Computed values

- Be₃HgS₄ (P4̄3m), using the Be₃HgSe₄ cell parameters: DFT-r2SCAN calculated smallest direct gap 2.347 eV